Simulation summary

DFT-HSE06 predicts that Na₈CdIn₆TiS₁₆ (P2/m, no. 10) has a magnetic moment of 0.0 μB/atom.

r2SCAN+rVV10 predicts that the strontium magnesium telluride SrMgTe₂ (R3̄m, no. 166) (at 300 K) has a κ_ph ∥ a of 2.0 W/m-K, a κ_L along b of 2.0 W/m-K and a κ_ph ∥ c of 2.9 W/m-K.

DFT-r2SCAN predicts that the Ni-Ga-Al compound Ni₅GaAl₂ (I4/mmm, no. 139) has a K_0 of 188 GPa.

r2SCAN+U predicts that the iron gallium iridium oxide FeGaIrO₆ (P3̄1c, no. 163) has a Curie–Weiss θ of -366 K.

r2SCAN+rVV10 predicts that a rhombohedral CrGeTe₃(0001)/tetragonal PtS(100) stack has an ideal work of separation (W_sep) of 0.93 J m-2, a minimum distance across the interface d_min of 2.34 Å and an interface dipole Δ of -0.19 eV.

DFT-r2SCAN predicts that Ni₁₅GeSi₄ (P4/mmm, no. 123) has a magnetisation μ_0M of 0.028 T and a P(E_F) of -31 %.

DFT-r2SCAN predicts that the (021) surface of barium cobalt arsenide BaCo₅As₃ (Cmcm, no. 63) has a work function φ of 3.1 eV.

DFT-HSE06 predicts that the scandium niobium oxide ScNbO₄ (C2/c, no. 15) has a shortest interatomic contact of 1.848 Å.

DFT-r2SCAN gives the Ni-In-Ga compound Ni₂In₂Ga (Immm, no. 71) an absorption cross section per unit volume of a small sphere in water from 400 to 700 nm of 14 μm²/μm³ and an absorption cross section per unit volume of a small sphere in water from 700 to 1350 nm of 6.2 μm²/μm³.

r2SCAN + spin-orbit coupling predicts that electrons as charge carriers in NaY(BH₄)₄ (Cmcm, no. 63) has a thermopower at 300 K for a doping level of 1e+18 cm⁻³ of -566 μV/K, a thermopower at 300 K for a doping level of 1e+19 cm⁻³ of -368 μV/K, a thermopower at 300 K for a doping level of 1e+20 cm⁻³ of -175 μV/K and a thermopower at 300 K for a doping level of 1e+21 cm⁻³ of -47 μV/K.

DFT-HSE06 predicts that Ba₆ZrTe₃Se₅ (Fmm2, no. 42) (remark: doubtful: it includes the strain energy of another functional's geometry) has a heat of formation of -2.0 eV per atom.

sX-LDA gives the potassium indium phosphide K₃InP₂ (Ibam, no. 72) a calculated electronic band gap of 1.0 eV.

DFT-r2SCAN gives BaV₂TeO₈ (C2/m, no. 12) a shortest V–O distance of 1.65 Å, a shortest Te–O distance of 2.10 Å and a shortest Ba–O distance of 2.75 Å.

DFT-HSE06 predicts that the rubidium gadolinium yttrium sulfide Rb₂GdYS₄ (P3̄m1, no. 164) has a calculated E_g (direct) of 3.28 eV.

DFT-r2SCAN predicts that La₂C₂Cl (C2/c, no. 15) has a ħω_p of 2.83 eV, a root-mean-square Fermi velocity of 5.15 ×10⁵ m/s, a resistivity–mean free path product (ρλ) of 39.6 ×10⁻¹⁶ Ω m², a smallest principal plasma frequency of 0.48 eV, a maximum plasma frequency of 4.35 eV and an electrical resistivity times electron mean free path (ρ·λ) for transport along the best axis of 19.0 ×10⁻¹⁶ Ω m².

DFT-PBEsol predicts that MgZnO2 (I41/amd) (-2.4% uniaxial strain along [001]) has a minimum optical phonon frequency ω_min at the Γ point (imaginary modes negative) of 156.4 cm⁻¹, a lattice thermal conductivity at 300 K, averaged over x, y and z of 15.91 W/m-K, a basal-plane (⊥ c) lattice thermal conductivity at T = 300 K of 15.70 W/m-K, a c-axis component of the lattice thermal conductivity tensor at 300 K of 16.32 W/m-K and a mean κ_lat of the monoisotopic crystal at T = 300 K of 16.12 W/m-K.

r2SCAN+rVV10 predicts that the barium lanthanum iodide BaLaI₅ (P2₁/m, no. 11) has an electric field gradient V_zz at Ba of 3.38 ×10²¹ V/m², an EFG asymmetry parameter η at the Ba site of 0.83, a Ba NQCC (absolute value) of 19.3 MHz, a position of the highest-frequency peak in the barium NQR spectrum of 10.7 MHz, an electric field gradient V_zz at La of 4.37 ×10²¹ V/m² and an EFG asymmetry parameter η at the La site of 0.42.

r2SCAN+rVV10 gives a tetragonal HfO₂(001)/monoclinic BiVO₄(010) stack an ideal work of separation (W_sep) of 2.21 J m-2, a minimum distance across the interface d_min of 2.19 Å and an interface dipole Δ of 0.0608 eV.

Boltzmann equation in PET-MAD, on a structure that the potential relaxed and DFT didn't predicts that Bi₂Se₂O₉ (P1̄, no. 2) (temperature: 300) has a MLIP-BTE ⟨κ_lat⟩ at 300 K of 0.71 W/m-K, a phonon thermal conductivity in the direction of highest conductivity at 300 K from Boltzmann transport calculations with an ML potential of 0.82 W/m-K, a Boltzmann-transport lattice thermal conductivity κ_l along the poorest-conducting direction at 300 K from a machine-learned force field of 0.58 W/m-K, a MLIP-based Boltzmann-transport lattice thermal conductivity anisotropy (highest/lowest direction) at 300 K of 1.41, an average isotopically pure lattice thermal conductivity at 300 K (BTE, machine-learning potential) of 0.71 W/m-K and an average phonon linewidth-to-frequency ratio at 300 K from the Boltzmann transport equation with a machine-learned interatomic potential of 5.60 %.

WC predicts that Ba₃GeO₅ (P4̄3m, no. 215) (remark: doubtful: it includes the strain energy of another functional's geometry) has a heat of formation of -2.5 eV per atom.

DFT-r2SCAN predicts that Sr2GdBiO6 (P21/c) (at 300 K) has a phonon frequency below which 50% of the heat is carried for a grain size of 100 nm of 60 cm⁻¹ and a phonon frequency below which 90% of the heat is carried for a grain size of 100 nm of 178 cm⁻¹.

r2SCAN+U predicts that SrCoP2O7 (P21/c) has a second-order elastic constant C46 of -10.1 GPa.

r2SCAN+rVV10 predicts that a pyrite-type CuS₂(110)/TaN(101̄0) [P6̄2m] stack, fit 2 has an ideal work of separation (W_sep) of 3.31 J m-2 and a minimum distance across the interface d_min of 2.37 Å.

DFT-PBEsol gives the silver aluminum oxide AgAlO₂ (Pna2₁, no. 33) (-1.2% biaxial strain in the (001) plane) a minimum optical phonon frequency ω_min at the Γ point (imaginary modes negative) of 48.93 cm⁻¹.